Computed values

r2SCAN+rVV10 shifted to the HSE06 gap run on monoclinic Rb₂GeOSeS [C2/m] finished: lowest photon energy with direct absorption coefficient α_dir ≥ 1 μm⁻¹ = 3.86 eV, calculated blueshift of the absorption onset from the bandgap = 0.31 eV, lowest photon energy with direct absorption coefficient α_dir ≥ 10 μm⁻¹ = 4.53 eV, direct contribution to the absorption coefficient at 589 nm = 0.00 per μm, ideal solar cell efficiency for a 0.5 μm thick absorber with direct absorption only = 0.2 %
DFT (PBEsol) run on hexagonal LuF₃ [P6₃/mmc], fixed NpF₃ cell finished: calculated minimum vertical band gap = 6.400 eV